Calculated properties

| crystal | functional | remark | result |
|---|---|---|---|
| Im-3m Mo(110) on Pnma LaBO3(100) | r2SCAN+rVV10 with HSE06 band edges | this method failed a lab check: a barrier's change between two metals on one substrate | n-type barrier height 2.46 eV; p-type barrier height 4.27 eV |
| 3C-Ag(111)/tetragonal YPO4(110) | r2SCAN+rVV10 with HSE06 band edges | this method failed a lab check: a barrier's change between two metals on one substrate | n-type barrier height 3.27 eV; p-type barrier height 4.60 eV |
| film of NiGa on c-BN(001) | r2SCAN with HSE06 band edges | this method failed its lab check | n-type barrier height 3.37 eV; p-type barrier height 2.41 eV |
| Co(0001) on top of LiTaO3(10−10) | r2SCAN+rVV10 with HSE06 band edges | - | n-type barrier height 1.38 eV |
| hexagonal NbN(10-10)/cubic SrO(100) | r2SCAN+rVV10 with HSE06 band edges | this method failed a lab check: a barrier's change between two metals on one substrate | n-type barrier height 3.96 eV; p-type barrier height 0.813 eV |
| tetragonal NbP(101)/monoclinic BaBiO3(10-1) | r2SCAN+rVV10 with HSE06 band edges | this method failed a lab check: a barrier's change between two metals on one substrate | n-type barrier height -0.202 eV; p-type barrier height 0.790 eV |
| B2 PrHg(110)/cubic RbF(100) | r2SCAN+rVV10 with HSE06 band edges | this method failed a lab check: a barrier's change between two metals on one substrate; 4f levels left out | n-type barrier height 0.367 eV; p-type barrier height 7.37 eV |
| a-Ca0.7Be0.3O on top of GaN | r2SCAN with hybrid band edges | a learned potential made the glass; this method failed a lab check: barrier for electrons | electron barrier from GaN into Ca0.7Be0.3O 1.124 eV |
| Sb(0001) on top of Ti-terminated PbTiO3(100) | r2SCAN+rVV10 with HSE06 band edges | - | n-type barrier height 1.73 eV |
| film of Zr on GaP(110) | r2SCAN with HSE06 band edges | this method failed a lab check: a barrier's change between two contacts on one III–V crystal; this method failed a lab check: a barrier's change between two nitrides or other such compounds on Si or Ge | n-type barrier height 1.18 eV; p-type barrier height 1.06 eV |
| P63/mmc Zr(0001) on F-43m AlAs(110) | r2SCAN+rVV10 with HSE06 band edges | this method failed a lab check: a barrier's change between two metals on one substrate | n-type barrier height 0.67 eV; p-type barrier height 1.31 eV |
| trigonal V6C5(0001)/cubic GeTe(111) | r2SCAN+rVV10 with HSE06 band edges | this method failed a lab check: a barrier's change between two metals on one substrate | n-type barrier height 0.65 eV; p-type barrier height -0.37 eV |